Computed values

| Compound | Symmetry | Case | Functional | Result |
|---|---|---|---|---|
| PdSiS2Te | C2/m | on the lattice of PdGeS2Te | r2SCAN+rVV10 | mean distance to the nearest neighbour 2.269 Å; mean distance from the Si site to its 3 nearest neighbours 2.170 Å |
| Sc2TiC2 | C2/c | on the lattice of Sc2VC2 | r2SCAN meta-GGA | mean distance to the nearest neighbour 2.147 Å; mean distance from the Ti site to its 4 nearest neighbours 2.082 Å |